tetragonal YAlSn2 (space group P4/mmm, #123), neutral interstitial Al, supercell size: 32 atoms, reference: pure elements; GGA-PBEsol (remark: doubtful); formation energy: 1.5 eV
hcp Co (0001); BEEF-vdW, on RPBE's structures; adsorption energy of O by BEEF-vdW: -0.16 eV
amorphous La51Ti49 oxide; r2SCAN meta-GGA (remark: a learned potential made the glass); static dielectric constant: 23.775
orthorhombic LaPtGa2 (space group Cmmm, #65), (010) biaxial strain, ε∥ = -4.5%, ε⊥ = 0; GGA-PBEsol; density of states within about 0.2 eV of the Fermi level: 0.552 states/eV per atom; energy relative to the unstrained cell: 68.53 meV/atom; mean in-plane stress, positive in tension: -12.74 GPa
hexagonal U2NiHgSn2 (space group P-6m2, #187); AM05; density of states within about 0.2 eV of the Fermi level: 1.604 states/eV per atom; spin polarisation near the Fermi level: 33.10 %; largest spin moment on one atom: 2.108 μB
Al0.875Ga0.125N/Al0.25Ga0.75N on AlN(0001); HSE06 + spin-orbit coupling; electron barrier from the first layer into the second: -0.872 eV; calculated first layer's gap: 5.33 eV; calculated second layer's gap: 3.86 eV
triclinic CoMn5(PO4)6 (space group P1, #1); r²SCAN+U; bulk over shear modulus: 3.02; longitudinal sound speed: 7.55 km/s; transverse sound speed: 3.62 km/s; mean sound speed: 4.07 km/s; Debye temperature: 530 K; minimum lattice thermal conductivity: 1.6 W/(m K)
orthorhombic KLa2AgS4 (space group Cmcm, #63); r²SCAN+rVV10; electron effective mass: 0.95 m_e
In5Bi (space group Cmmm); r2SCAN meta-GGA; formation energy: 0.0 eV/atom
cubic ordered W0.5Mo0.5Cr (space group Fm-3m, #225); r2SCAN meta-GGA; electrons per atom (filled shells, W 5d): 4.8; band centre from the Fermi level (filled shells, W 5d): -3.03 eV; electrons per atom (filled shells, Mo 4d): 5.2; band centre from the Fermi level (filled shells, Mo 4d): -3.06 eV; electrons per atom (filled shells, Cr 3d): 5.2; band centre from the Fermi level (filled shells, Cr 3d): -2.31 eV
rhombohedral AgCrSe2 (space group R-3m, #166); r2SCAN meta-GGA; hole mass (in the ab plane): 0.80 m_e; hole mass (along c): 1.3 m_e
TiAgAuIn (space group I-4m2); r2SCAN meta-GGA; states at Fermi level with spin-orbit coupling: 0.42 per eV per atom
triclinic AuSb2F12 (space group P-1, #2); r²SCAN+rVV10; elastic constant (C45): -1.9 GPa; elastic constant (C46): -2.9 GPa; elastic constant (C56): -1.3 GPa
tetragonal MnRh12Pt3 (space group P4/mmm, #123); r2SCAN meta-GGA; nearest neighbours (Mn–Rh): 2.68 Å; nearest neighbours (Rh–Rh): 2.68 Å; nearest neighbours (Rh–Pt): 2.70 Å
orthorhombic LaYPt2 (space group Amm2, #38), +0.8% (001) biaxial strain; HSE06 hybrid DFT (remark: without LO-TO splitting); highest zone-center phonon: 153 cm-1
monoclinic ordered Sn0.5Ge0.5F3 (space group C2/c, #15); r2SCAN meta-GGA; bulk modulus: 22 GPa
Cs2LiGeBr5 (space group Cmc21); r²SCAN+rVV10 shifted to the HSE06 gap; onset of direct absorption at 1 per μm: 3.65 eV; calculated onset above band gap: 0.33 eV; onset of direct absorption at 10 per μm: 4.45 eV; direct absorption at 589 nm: 0.00 per μm; efficiency of an ideal solar cell 0.5 μm thick by direct absorption: 0.6 %
cubic Co2HfIn (space group Fm-3m, #225); r2SCAN meta-GGA; wavelength (dip in reflectance): 550 nm; reflectance (dip in reflectance): 44 %
orthorhombic CaLaPt2 (space group Amm2, #38); r2SCAN meta-GGA; plasma frequency: 4.05 eV; rms Fermi velocity: 5.62 ×10⁵ m/s; resistivity times mean free path: 17.8 ×10⁻¹⁶ Ω m²; lowest plasma frequency: 3.67 eV; highest plasma frequency: 4.27 eV; resistivity times mean free path along best axis: 16.0 ×10⁻¹⁶ Ω m²
BiAlS3 (space group P21/c); r²SCAN+rVV10; isochoric specific heat at 298 K: 0.335 J/(g K)
CaIrF6 (space group C2/m); r²SCAN+rVV10; exfoliation energy: 23.1 meV/Å²; exfoliation energy: 79 meV/atom; exfoliation energy without relaxing the layer: 28.5 meV/Å²; layer ionisation energy: 7.18 eV
tetragonal Ag6TaNbS8 (space group P-4m2, #115); r²SCAN+rVV10; electron mass (in the ab plane): 1.7 m_e; electron mass (along c): 1.8 m_e
monoclinic Ag2HgGeTe2S2 (space group C2, #5); r²SCAN+rVV10; energy above hull: 47 meV/atom; cohesive energy: 2.96 eV/atom; density: 6.34 g/cm³; formation energy with spin-orbit coupling: -0.173 eV/atom
MgHf2Pd2 (space group P4/mbm); r2SCAN meta-GGA; plasma frequency: 3.44 eV; rms Fermi velocity: 3.86 ×10⁵ m/s; resistivity times mean free path: 17.2 ×10⁻¹⁶ Ω m²; lowest plasma frequency: 2.86 eV; highest plasma frequency: 4.37 eV; resistivity times mean free path along best axis: 10.9 ×10⁻¹⁶ Ω m²
orthorhombic Pb2BiInS5 (space group Cmc2_1, #36); r²SCAN+rVV10; quadrupole coupling size (In): 162 MHz; highest NQR line (In): 25.3 MHz
ZrPd6Au2 (space group P42/mnm); r2SCAN meta-GGA; nearest neighbours (Zr–Pd): 2.77 Å; nearest neighbours (Pd–Au): 2.78 Å
triclinic TiN2O6 (space group P1, #1); PET-MAD, harmonic, on a structure that the potential relaxed and DFT didn't; lowest optical phonon at Γ (negative if imaginary) by a learned potential: -29 cm⁻¹; highest phonon at Γ without the LO shift by a learned potential: 2420 cm⁻¹; lowest phonon among the waves that double the cell (negative if imaginary) by a learned potential: -30 cm⁻¹; most imaginary phonon (negative, or 0 if there is none) by a learned potential: -30 cm⁻¹; top of the phonon spectrum by a learned potential: 2423 cm⁻¹
cubic La2AgZn (space group Fm-3m, #225); r2SCAN meta-GGA; calculated band gap: 0.0 eV
Al(111)/1L PdSe2; r²SCAN+rVV10 (remark: the sheet didn't stay whole); unrelaxed work of separation: 1.961 J/m²; spacing: 2.261 Å; work function of the contact: 4.122 eV; change of vacuum level on adding the sheet: 0.948 eV
ScAsTe (space group Pnma); vdW-DF-cx; formation energy: -1.1 eV/atom
Pd3Cu7 (space group C2/m); HISS; density of states within about 0.2 eV of the Fermi level: 0.184 states/eV per atom
Lu2SiS (space group R-3m); GGA-PBEsol; formation energy: -1.3 eV/atom